Computed values

## TiNi4Cd3 (space group I4/mmm)
GGA-PBEsol results
enthalpy of formation: -0.10 eV per atom

## SbSO (space group I4/mmm), under an applied pressure of 2 GPa
GGA-PBEsol results
density of states within about 0.2 eV of the Fermi energy: 0.104 states/eV per atom

## Si39BC39As (space group P1)
DD-r²SCANH with spin-orbit coupling results
calculated energy gap: 3.19 eV

## NdNi4Cd (space group F-43m), (100) surface, ending in 2 Ni over Nd and, on the other side, ending in Cd over 2 Ni
r²SCAN results
average surface formation energy: 1.75 J m⁻²
isotropic part of the mean tensile surface stress: 1.3 N/m

## SrBi2TiO6 (space group R3)
r²SCAN results
main component Vzz of the EFG tensor at Sr: 7.83 ×10²¹ V/m²
quadrupole asymmetry parameter for strontium: 0.00
Sr NQCC (absolute value): 57.8 MHz
maximum strontium nuclear quadrupole resonance (NQR) frequency: 9.63 MHz
main component Vzz of the EFG tensor at Ti: 2.97 ×10²¹ V/m²
quadrupole asymmetry parameter for titanium: 0.00

## Hf2VTe6 (space group C2/m)
r²SCAN+D3(BJ) results
net magnetic moment μ: 0.18 μ_B/atom

## SnSi2O6 (space group C2/c)
r²SCAN results
enthalpy of formation: -2.59 eV per atom

## Sc3Mg2Zr (space group P4/mmm)
r²SCAN results
volume-normalised absorption cross-section of a small spherical particle in water over 400–700 nm: 20 μm²/μm³
volume-normalised absorption cross-section of a small spherical particle in water over 700–1350 nm: 5.9 μm²/μm³

## Ho2SiO4Se (space group Pbcm)
r²SCAN results
ratio of bulk modulus to shear modulus: 1.76
longitudinal speed of sound: 5.37 km s⁻¹
shear wave velocity: 3.05 km s⁻¹
mean sound velocity vm: 3.39 km s⁻¹
Debye temperature (ΘD): 421 K
κph,min: 1.1 W/m·K

## theta-aluminum(III) oxide
r²SCAN results
ρ: 3.62 g/cm3
signed distance to the hull of all other phases (positive above): 21 meV per atom
cohesive energy (E_coh): 6.43 eV per atom
expt.: density = 3.56 g/cm³ (θ, monoclinic); Al2O3 (phase not stated): cohesive energy = 730 kcal/mol

## strontium cyanate (SrC2O2N2) (space group R3c), holes in the valence band
r²SCAN + SOC results
maximum power factor divided by relaxation time at room temperature: 19 ×10¹⁰ W/(m K² s)
maximum power factor divided by relaxation time at 600 K: 15 ×10¹⁰ W/(m K² s)
maximum power factor divided by relaxation time at 900 K: 16 ×10¹⁰ W/(m K² s)

## YPS4 (space group I41/acd)
r²SCAN results
elastic stiffness constant C11: 66.0 GPa
elastic stiffness constant C12: 31.9 GPa
elastic stiffness constant C13: 27.8 GPa
elastic stiffness constant C33: 98.9 GPa
elastic stiffness constant C44: 27.0 GPa
elastic stiffness constant C66: 25.3 GPa